Simulation summary

DFT (r2SCAN) run on Pt₃B₂ (space group R3̄c) finished: calculated band gap with SOC = 0.00 eV
DFT (r2SCAN) run on Ba3ZnSn3 (space group C2/m) finished: calculated bandgap = 0.00 eV
DFT (r2SCAN) run on BaCu₂Si (space group Cmcm) finished: ε2 at 3 eV excluding the intraband (Drude) term = 9.2, ε2 at 5 eV excluding the intraband (Drude) term = 5.8
G0W0 from r2SCAN run on W₅Ge₃ (space group I4/mcm) finished: G0W0 quasiparticle lifetime of electrons 2 eV above the Fermi level = 6.4 fs, electron inelastic mean free path λ at 2 eV in the G0W0 approximation = 1.8 nm, electron inelastic mean free path λ at 5 eV in the G0W0 approximation = 0.7 nm, τh at 2 eV (G₀W₀) = 9.1 fs, G0W0 hole inelastic mean free path at 2 eV = 2.25 nm
r2SCAN+rVV10 with HSE06 band edges run on indium monoselenide (0001) [R3m] grown on neodymium oxychloride (001) [P4/nmm] (remark: 4f levels left out) finished: valence band offset (InSe relative to NdOCl) = 2.32 eV, conduction band offset (InSe relative to NdOCl) = -2.50 eV
HSE06 + spin-orbit coupling run on Cs₃ReO₅ (space group Cmcm), mobile electrons finished: peak thermoelectric power factor per relaxation time at 300 K = 6.5 ×10¹⁰ W/(m K² s), peak thermoelectric power factor per relaxation time at 600 K = 7.8 ×10¹⁰ W/(m K² s), peak thermoelectric power factor per relaxation time at 900 K = 7.2 ×10¹⁰ W/(m K² s)
r2SCAN+U run on RbMgUBr₆ (space group P3̄1c) finished: calculated bandgap = 2.51 eV
DFT (r2SCAN) run on RaBeSiO₄ (space group Cm) finished: E_hull = 0.0 meV/atom, cohesive energy (E_coh) = 6.18 eV atom⁻¹, density = 5.41 g/cc, energy of formation including the spin-orbit interaction = -3.139 eV atom⁻¹
r2SCAN+rVV10 run on Ca₂ScHfSb₄ (space group P2/m) finished: elastic tensor component C11 = 92.9 GPa, elastic tensor component C12 = 31.3 GPa, elastic tensor component C13 = 47.0 GPa, elastic tensor component C22 = 93.3 GPa, elastic tensor component C23 = 47.1 GPa, elastic tensor component C33 = 83.3 GPa
DFT (r2SCAN) run on Sc₂Hf₃Zr₂ (space group C2/m) finished: elastic tensor component C44 = 44.8 GPa, elastic tensor component C55 = 51.6 GPa, elastic tensor component C66 = 56.5 GPa, elastic tensor component C15 = 0.0 GPa, elastic tensor component C25 = 2.6 GPa, elastic tensor component C35 = 2.2 GPa
r2SCAN+rVV10 run on C₁₅H₁₅CuNO₅ (space group P2₁) finished: magnetization = 0.035 T
DFT (r2SCAN) run on orthorhombic LaInO₃ (space group Pnma), at 300 K finished: lattice thermal conductivity κL = 4.0 W/m-K, κ_lat without phonon-isotope scattering = 4.0 W/m-K, phonon thermal conductivity for a grain size of 100 nm = 2.8 W/m-K, lattice thermal diffusivity (D_lat) = 1.6 mm²/s, volumetric heat capacity at constant volume = 2.46 MJ/(m³ K), specific-heat-weighted anharmonic phonon linewidth in percent of frequency = 3.3
r2SCAN+U run on Ni₂CoTi₃(PO₄)₆ (space group P1) finished: electron effective mass along an axis tilted 2 degrees from [111] = 14 mₑ, electron effective mass along an axis tilted 18 degrees from [11̄0] = 41 mₑ, electron effective mass along an axis tilted 12 degrees from [101̄] = 45 mₑ
DFT (r2SCAN) run on AgSbF₆ (space group Ia3̄) finished: band-gap shift per unit pressure = -84.1 meV/GPa, calculated band gap volume deformation potential = 3.01 eV, calculated direct-gap volume deformation potential aV = 3.01 eV, bulk modulus = 35.8 GPa
DFT (r2SCAN) run on Y₂MgPt₄Ge₃ (space group P4̄m2) finished: color coordinate L* = 71, CIELAB a* = 1, colour coordinate b* = 5, chroma C* = 5
r2SCAN + spin-orbit coupling run on Bi₄O₄Se₃ (space group Amm2) (remark: The undoped crystal's own electrons and holes change the coefficient by 10 μV/K or more up to 10¹⁹ per cm³ at 600 K and up to 10¹⁹ at 900 K, and the second set's often at heavier doping and lower temperature too. Those values hang on the gap, and on giving electrons and holes the same relaxation time. r2SCAN usually makes a gap too narrow. HSE06 gives these bands a gap of 0.71 eV) finished: intrinsic carrier density at 300 K = 1.6e+16 cm⁻³, intrinsic carrier density at 600 K = 1.9e+18 cm⁻³, intrinsic carrier density at 900 K = 1.2e+19 cm⁻³